compound; space group; system; method; remark; result
Ti₂MnRh₂AuGa₂; P-4m2; using the Ti₂MnRh₂CuGa₂ cell parameters; r2SCAN; -; "near-Fermi-level density of states (DOS, window half-width ≈ 0.2 eV) 0.329 states/eV per atom; polycrystalline shear modulus in the Voigt-Reuss-Hill approximation 86.16 GPa; Young's modulus (Voigt–Reuss–Hill average) 231.9 GPa; C11 384.9 GPa; C12 142.5 GPa; C13 219.3 GPa"
Mg4Pd5Al; P4/mmm; -; r2SCAN; -; "real part of the dielectric function at 633 nm -9.6; ε″(633 nm) 7.5"
Ag2GeO3; Cmc21; electrons; HSE06 + spin-orbit coupling; -; "300 K Seebeck coefficient when doped to 1e+18 carriers per cubic centimeter -364 μV/K; 300 K Seebeck coefficient when doped to 1e+19 carriers per cubic centimeter -178 μV/K; 300 K Seebeck coefficient when doped to 1e+20 carriers per cubic centimeter -51 μV/K"
NaBa₃Ta₂O₉; P-3m1; neutral Ba monovacancy (site 2 of 2), relative to the pure elements, supercell of 45 atoms; HSE06; doubtful: it includes the strain energy of another functional's geometry; defect formation enthalpy ΔHf 10.72 eV
RbLaPo₂; R-3m; -; r2SCAN+rVV10; -; electron effective mass 0.58 m₀
BaAgScTe₃; P2₁/m; (100) face, terminated by Ag over Te, from the bulk band edges; r2SCAN+rVV10; -; surface electron affinity (EA) 3.91 eV
Ga₂SeS; P-3m1; two-dimensional structure, 2 monolayers; PET-OMAD-S+D3(BJ) (machine-learned potential); -; cleaving energy 0.43 J/m^2
Ta₂Nb₄As₃Bi₃; Cm; (100) plane strained biaxially by +1.5%; r2SCAN; -; "cell length a 12.72 Å; unit cell dimension b 3.662 Å; c-axis lattice parameter 11.05 Å; density ρ 10.68 g/cm^3; mean nearest-neighbour distance 2.701 Å; minimum first-shell coordination distance d_min of Nb 2.619 Å"
Rh₅ZnIn₄; P4/mmm; -; r2SCAN; -; theoretical bandgap 0.00 eV
RbYGeO₄; Pnma; spin polarization neglected; r2SCAN+rVV10; -; volume 15.8 Å^3/atom
CuGaTeS; Cc; -; HSE06 + spin-orbit coupling; -; 900 K conductivity-to-relaxation-time ratio (undoped) 0.00025 ×10¹⁸ per Ω m s
C7H2BrF4NO; P-1; -; r2SCAN+rVV10; -; "energy above hull (E_hull) 397 meV per atom; cohesion energy 4.94 eV atom⁻¹; density ρ 2.44 g/cm^3"